Simulation summary

Task: estimate the DFT-r2SCAN result for Zr₂MgAl (Pmmm).
Answer: volume 21 Å³/atom

Task: estimate the MACE-MPA-0 (machine-learned potential) result for Mn₂CuAu₃ (Cmmm) (remark: doubtful: it relaxed to a cell whose proportions differ from the given one's by over 8%).
Answer: volume 16 Å³/atom